Simulation summary

| crystal | symmetry | system | method | remark | result |
|---|---|---|---|---|---|
| indium gallium zinc oxide | P2/m, no. 10 | Al–vacancy complex (Al_Ga–V_Ga), compositionally ordered alloy | DFT-r2SCAN | the host may rearrange around Al_Ga–v_Ga(0); Al_Ga–v_Ga can rearrange into a lower defect | metastable acceptor ionization energy (0/-) 0.33 eV |
| alpha-quartz silicon(IV) oxide | P3221, no. 154 | C–vacancy complex (C_O–V_O) | DFT-HSE06 | the host may rearrange around C_O–v_O(+4); C_O–v_O(+4) may not be converged | metastable (4+/3+) transition level above the valence band 0.55 eV; metastable (4+/3+) transition level below the conduction band 7.23 eV |
| hafnium(IV) silicate | I41/amd, no. 141 | F–La complex (F_O–La_Hf) | DFT-r2SCAN | the host may rearrange around F_O–La_Hf(-2) | metastable (-/2-) double acceptor level above the valence band 4.38 eV |
| monoclinic hafnium(IV) oxide | P21/c, no. 14 | S–N complex (S_O–N_i) | DFT-HSE06 | S_O–N_i(0) can rearrange into a lower defect; S_O–N_i(-1) can rearrange into a lower defect; S_O–N_i can rearrange into a lower defect; a level of S_O–N_i may be missing | metastable acceptor ionization energy (0/-) 2.83 eV; metastable (0/-) acceptor level below the conduction band 2.86 eV |
| monoclinic gallium sesquioxide | - | C–Li complex (C_O–Li_Ga) | DFT-HSE06 | - | metastable (3+/2+) triple donor level above the valence band 2.26 eV; metastable (3+/2+) triple donor level below the conduction band 1.93 eV; metastable (2+/+) double donor level above the valence band 3.68 eV; metastable (2+/+) double donor level below the conduction band 0.51 eV |
| monoclinic zirconium(IV) oxide | - | Ca–Sc complex (Ca_Zr–Sc_Zr) | DFT-r2SCAN | - | metastable (2-/3-) triple acceptor level above the valence band 0.65 eV |
| cubic scandium sesquioxide | Ia-3, no. 206 | F–F complex (F_O–F_O) | DFT-HSE06 | - | metastable (2+/+) double donor level above the valence band 5.02 eV; metastable (2+/+) double donor level below the conduction band 0.68 eV; metastable (+/0) donor level above the valence band 5.00 eV; metastable donor ionization energy (+/0) 0.70 eV |
| quartz-type germanium(IV) oxide | - | P atom occupying a Ge lattice site (P_Ge) | DFT-r2SCAN | the host may rearrange around P_Ge(-1) | metastable acceptor ionization energy (0/-) 3.30 eV |
| cubic diindium trioxide | - | C–Hf complex (C_O–Hf_In) | DFT-HSE06 | - | metastable (4+/3+) transition level above the valence band 1.98 eV; metastable (4+/3+) transition level below the conduction band 0.62 eV; metastable (+/0) donor level above the valence band 2.40 eV; metastable donor ionization energy (+/0) 0.20 eV |